DFT results

When ZrNb3Ir6 (P21/m) is calculated with r²SCAN, the energy above the ground-state hull is 47 meV atom⁻¹, the cohesive energy per atom is 7.43 eV atom⁻¹, the DOS at EF is 0.56 per eV per atom, the bare electronic specific heat coefficient γ is 13.1 mJ/(mol K²), the mass per unit volume is 16 g/cm^3 and the ΔEf with SOC is -0.653 eV atom⁻¹. When AgGe2SiP4 (Fmm2) is calculated with r²SCAN, the energy above the ground-state hull is 72 meV atom⁻¹, the cohesive energy per atom is 3.62 eV atom⁻¹, the DOS at EF is 0.17 per eV per atom, the bare electronic specific heat coefficient γ is 3.12 mJ/(mol K²) and the mass per unit volume is 4.14 g/cm^3. Measurements on TaBaS3 (hexagonal, BaVS3 type, P63/mmc) find a density of 5.8 g/cm³. When cubic TaBaS3 (Pm-3m) is calculated with r²SCAN, the energy above the ground-state hull is 77 meV atom⁻¹, the cohesive energy per atom is 5.46 eV atom⁻¹, the DOS at EF is 0.25 per eV per atom, the bare electronic specific heat coefficient γ is 2.95 mJ/(mol K²), the mass per unit volume is 6.00 g/cm^3 and the ΔEf with SOC is -1.691 eV atom⁻¹. We ran r²SCAN on trigonal AlMg2Sc6 (P-3m1) and found that its energy above the ground-state hull is 113 meV atom⁻¹, its cohesive energy per atom is 3.50 eV atom⁻¹, its DOS at EF is 1.04 per eV per atom, its bare electronic specific heat coefficient γ is 22.05 mJ/(mol K²) and its mass per unit volume is 2.79 g/cm^3. We ran r²SCAN on triclinic Pt3Pd8Mg2 (P-1) and found that its energy above the ground-state hull is 32 meV atom⁻¹, its cohesive energy per atom is 4.43 eV atom⁻¹, its DOS at EF is 1.23 per eV per atom, its bare electronic specific heat coefficient γ is 37.7 mJ/(mol K²), its mass per unit volume is 12.55 g/cm^3 and its ΔEf with SOC is -0.325 eV atom⁻¹. We ran r²SCAN on orthorhombic In3Hg8Li2 (Cmmm) and found that its energy above the ground-state hull is 43 meV atom⁻¹, its cohesive energy per atom is 1.18 eV atom⁻¹, its DOS at EF is 0.35 per eV per atom, its bare electronic specific heat coefficient γ is 10.7 mJ/(mol K²), its mass per unit volume is 10.25 g/cm^3 and its ΔEf with SOC is -0.114 eV atom⁻¹. We ran r²SCAN on tetragonal Ti5Te4 (I4/m) and found that its energy above the ground-state hull is 0.0 meV atom⁻¹, its cohesive energy per atom is 4.40 eV atom⁻¹, its DOS at EF is 0.52 per eV per atom, its bare electronic specific heat coefficient γ is 10.98 mJ/(mol K²), its mass per unit volume is 5.97 g/cm^3 and its ΔEf with SOC is -0.780 eV atom⁻¹. When orthorhombic CuRhSc3 (Cmcm) is calculated with r²SCAN, the energy above the ground-state hull is 47 meV atom⁻¹, the cohesive energy per atom is 4.79 eV atom⁻¹, the DOS at EF is 0.70 per eV per atom, the bare electronic specific heat coefficient γ is 8.25 mJ/(mol K²) and the mass per unit volume is 5.35 g/cm^3. We ran r²SCAN on orthorhombic EuSi6 (Cmcm) and found that its energy above the ground-state hull is 146 meV atom⁻¹, its cohesive energy per atom is 4.41 eV atom⁻¹, its DOS at EF is 0.30 per eV per atom, its bare electronic specific heat coefficient γ is 4.97 mJ/(mol K²) and its mass per unit volume is 4.04 g/cm^3. When orthorhombic AgHfB (Cmcm) is calculated with r²SCAN, the energy above the ground-state hull is 44 meV atom⁻¹, the cohesive energy per atom is 5.67 eV atom⁻¹, the DOS at EF is 0.26 per eV per atom, the bare electronic specific heat coefficient γ is 1.83 mJ/(mol K²), the mass per unit volume is 11.74 g/cm^3 and the ΔEf with SOC is -0.528 eV atom⁻¹. We ran r²SCAN on monoclinic Pd5Ge2 (C2/c) and found that its energy above the ground-state hull is 49 meV atom⁻¹, its cohesive energy per atom is 4.47 eV atom⁻¹, its DOS at EF is 0.30 per eV per atom, its bare electronic specific heat coefficient γ is 4.97 mJ/(mol K²) and its mass per unit volume is 10.46 g/cm^3. We ran r²SCAN on tetragonal InHf4Ge7 (I-4m2) and found that its energy above the ground-state hull is 30 meV atom⁻¹, its cohesive energy per atom is 5.03 eV atom⁻¹, its DOS at EF is 0.24 per eV per atom, its bare electronic specific heat coefficient γ is 6.7 mJ/(mol K²), its mass per unit volume is 10.15 g/cm^3 and its ΔEf with SOC is -0.444 eV atom⁻¹.